Simulation summary

uranium copper germanide UCu₂Ge₂ [I4/mmm, #139]; r²SCAN; plasma energy ħω_p: 2.62 eV; RMS Fermi velocity: 3.41 ×10⁵ m/s; bulk resistivity × electron mean free path: 26.5 ×10⁻¹⁶ Ω m²; lowest plasma frequency ωp: 2.45 eV; maximum plasma energy ħω_p: 2.92 eV; best-axis ρλ: 20.8 ×10⁻¹⁶ Ω m²
silver subfluoride (01-11) (P-3m1)/titanium carbide (100) (Fm-3m) stack; r²SCAN+rVV10; work of interfacial separation: 1.88 J/m^2; shortest interfacial contact distance: 2.14 Å; contact potential: 0.116 eV
lanthanum thallium carbide La₃TlC [Pm-3m, #221]; r²SCAN (remark: metallic, and in good metals electrons carry most of the heat); bulk/shear modulus ratio: 1.51; longitudinal sound velocity: 3.91 km/s; transverse wave speed cT: 2.32 km/s; average speed of sound: 2.57 km/s; T_Debye: 249 K; minimum lattice thermal conductivity: 0.51 W/(m·K)
Ca-Y-Cu compound CaYCu₄ [Imm2, #44]; r²SCAN (remark: metallic, and in good metals electrons carry most of the heat); bulk/shear modulus ratio: 2.92; longitudinal sound velocity: 4.28 km/s; transverse wave speed cT: 2.08 km/s; average speed of sound: 2.33 km/s; T_Debye: 266 K; minimum lattice thermal conductivity: 0.69 W/(m·K)
SrRh2As2 [P4/nmm]; r²SCAN; imaginary part of the interband dielectric function at 0.5 eV: 53; imaginary part of the interband dielectric function at 0.75 eV: 39; imaginary part of the interband dielectric function at 1 eV: 26; imaginary part of the interband dielectric function at 1.25 eV: 27; imaginary part of the interband dielectric function at 1.5 eV: 22; imaginary part of the interband dielectric function at 2 eV: 10
zinc sulfide (110) (F-43m) on a beryllium sulfide (110) (F-43m) substrate; r²SCAN+rVV10 with HSE06 band edges; ΔEv (ZnS relative to BeS): 0.125 eV; ΔEc (ZnS relative to BeS): -0.549 eV
magnesium germanium phosphide (001) (I-42d)/InGaO₃(11-20) (P6₃/mmc) stack, fit 2; r²SCAN+rVV10; shortest interfacial contact distance: 1.93 Å
C₁₅H₁₆N₂O₅S [P-1, #2]; r²SCAN with spin–orbit coupling; valence-band spin splitting Δv: 0.00 meV; valence-band spin-splitting constant: 0.00 eV Å; spin-orbit-induced spin splitting in the conduction band: 0.00 meV; k-linear conduction-band spin-splitting coefficient: 0.00 eV Å
vanadium germanide V₅Ge [Cmmm, #65]; r²SCAN; vanadium 3d density of states at the Fermi energy per eV per vanadium atom: 0.85; germanium 4s density of states at the Fermi energy per eV per germanium atom: 0.014; germanium 4p density of states at the Fermi energy per eV per germanium atom: 0.11
magnesium zirconium nitride MgZr₄N₆ [C2/m, #12]; HSE06; ε(0): 58.0
C₁₈H₁₃ClN₂O₂ [P-1, #2]; r²SCAN+rVV10; Vzz(Cl): 2.13 ×10²¹ V/m²; chlorine electric field gradient (EFG) asymmetry parameter: 0.90; magnitude of e²qQ/h at the Cl site: 4.20 MHz; position of the highest-frequency peak in the chlorine NQR spectrum: 2.37 MHz
K4Nb6O17 [Pna21], on the r2SCAN structure; HSE06; theoretical energy gap: 4.32 eV [experimental value: band gap 3.4 eV (layered structure)]
Mg-Ru-Ga compound MgRuGa₂ [P2₁/c, #14], (0 1 0)-oriented surface, 7.4 Å film; LDA (remark: doubtful: it includes the strain energy of another functional's geometry); surface energy γ: 1.83 J/m^2
Rh-Pd-Sn compound RhPdSn₂ [Pmc2₁, #26]; r²SCAN; reflectance at 450 nm: 51 %; reflectance at 550 nm: 54 %; reflectance at 633 nm: 57 %; reflectance at 650 nm: 57 %
spinel CdIn₂O₄ [Fd-3m, #227]; r²SCAN0; theoretical energy gap: 3.68 eV
indium sulfide InS [R3m, #160]; r²SCAN+rVV10; energy above the convex hull: 87 meV/atom; cohesive energy: 3.48 eV/atom; D_calc: 5.24 g cm⁻³ [experimental value: InS (orthorhombic, Pnnm): density 5.2 g/cm³ (298 K)]
indium gallium aluminum phosphide In₂GaAl₃P₆ [P-4m2, #115]; LDA (remark: doubtful); CBM effective mass: 0.35 m_e
ordered Ge₀.₀₆₂₅Si₀.₉₃₇₅ [P1, #1]; HSE06 with spin-orbit coupling where it matters, averaged at 300 K, over all directions; average hole effective mass (HSE06): 0.36 m_e
bismuth cobalt oxide Bi₃CoO₇ [Ama2, #40]; r²SCAN+U; one-dimensional rms displacement of Bi atoms at 298 K: 0.075 Å; one-dimensional rms displacement of Co atoms at 298 K: 0.064 Å; one-dimensional rms displacement of O atoms at 298 K: 0.089 Å
Ta9VO25 [I-4]; r²SCAN shifted to the HSE06 gap; RI (long-wavelength limit): 2.10; ε∞: 4.40; index of refraction at 589 nm: 2.16; long-wavelength birefringence: 0.081; birefringence Δn at 589 nm: 0.091; reciprocal dispersive power: 25
Sr-Mg-Bi compound Sr₃Mg₂Bi₄ [C2/m, #12]; r²SCAN+rVV10; Bader volume averaged over Sr sites: 21.6 Å^3; Bader volume averaged over Mg sites: 8.5 Å^3; Bader volume averaged over Bi sites: 54.5 Å^3
Cs₂U₃O₈(TeO₃)₂ [P-1, #2]; r²SCAN; wavenumber ν̃ of the most intense IR line: 843 cm-1; integrated IR intensity (strongest peak): 2387 km/mol; total integrated IR intensity: 15775 km/mol; largest ωLO among the polar modes: 909 cm-1
ordered Hf₀.₇₅Ti₀.₂₅Cr₂ [P3m1, #156]; r²SCAN; hafnium 5d density of states at the Fermi energy per eV per hafnium atom: 0.26; titanium 3d density of states at the Fermi energy per eV per titanium atom: 0.40; chromium 3d density of states at the Fermi energy per eV per chromium atom: 0.58
ordered AlSb₀.₇₅P₀.₂₅ [I-42m, #121]; G0W0 with spin-orbit coupling; theoretical energy gap: 1.73 eV
V-Cr-Ga compound V₃Cr₃Ga₂ [R32, #155]; r²SCAN; d ln M/d ln V: 1.62; bulk modulus B: 111 GPa
In2Ga2Sn [C2/m]; r²SCAN; color coordinate L*: 92; color coordinate a*: 0.00; CIE 1976 b* coordinate: -1; C*: 1
Sc-Fe-Cu compound Sc₂Fe₃Cu [P6₃/mmc, #194]; r²SCAN; worst-axis resistivity scaling figure of merit ρ0 × λ: 18.4 ×10⁻¹⁶ Ω m²; transport spin polarization: 45 %
calcium hafnium niobium nitride Ca₃HfNb₃N₈ [R-3m, #166]; r²SCAN; abs. cross section per particle volume (small sphere in water, 400–700 nm): 7.4 μm²/μm³; abs. cross section per particle volume (small sphere in water, 700–1350 nm): 6.6 μm²/μm³
ScRh₆GeP₃ [P-6, #174]; r²SCAN; mean imaginary part of the interband dielectric function from 800 to 2500 nm: 32
CaB₉N [R-3m, #166]; r²SCAN; electron density-of-states effective mass: 1.4 m_e; effective density of states for electrons at room temperature: 4e+19 cm^-3; energy separation between the two lowest conduction bands: 1.78 eV; effective mass (holes): 0.38 m_e; hole density-of-states effective mass: 0.79 m_e; effective density of states in the valence band at room temperature: 1.8e+19 cm^-3
Sc-Zn-Ga compound Sc₃Zn₂Ga [P4/mmm, #123], (1 1 0)-oriented surface, 7.0 Å film; HSE06; electronic density of states near the Fermi level (within about 0.2 eV): 0.674 states/eV per atom
titanium oxide TiO₂ [C2/m, #12]; r²SCAN; bulk modulus: 173 GPa [experimental value: TiO2 (rutile, P42/mnm): bulk modulus 213.6 GPa (single crystal, 298 K, isothermal, ultrasonic)]